DFT results

Calculations on CsAl2F7 (space group P4/mmm) with DFT (r2SCAN) yield a conventional cell volume of 276.8 Å³ and a number of atoms in the cell of 20. With MACE-MPA-0 (machine-learned potential), we obtain for Ni3Cu2Ga (space group Cmmm) a conventional cell volume of 140.0 Å³ and a number of formula units Z of 2. With r2SCAN+rVV10, we obtain for rhombohedral K3Au3PbPo (space group R3m) a volume of the conventional unit cell (hexagonal axes) of 730.1 Å³ and a number of atoms in the cell of 24. With DFT-PBEsol, we obtain for tetragonal TiMoC (space group I4_1md) a volume of the conventional unit cell of 151.4 Å³ and a number of formula units Z of 4. Calculations on TaNbO5 (space group Pm) with DFT-PBE yield a volume of the conventional unit cell (7 atoms) of 98.72 Å³. Calculations on rhombohedral Cd3SnS3Se (space group R3m) with PET-OMAD-S (machine-learned potential) yield a unit cell volume (hexagonal axes, Z = 3) of 511.2 Å³. Calculations on tetragonal BaRh2B2 (space group I4/mmm) with DFT (r2SCAN) yield a cell volume V of 174.8 Å³ and a number of atoms in the cell of 10. With r2SCAN+rVV10, we obtain for TiCCl6F2 (space group P-1) a cell volume of 457.0 Å³, a number of atoms in the cell of 20 and a volume per atom of 22.85 Å³.